fcc Ag (100) on a rutile CoF2 (110) substrate by r²SCAN+rVV10 (remark: this method failed a lab check: work of separation) -> separation work 0.725 J/m²
MgNi(OH)2Cl2 [P3m1] by r²SCAN+U+rVV10 -> absolute difference between majority- and minority-spin VBM energies 0.13 eV, energy of the other spin channel's band edge above the conduction band minimum 1.27 eV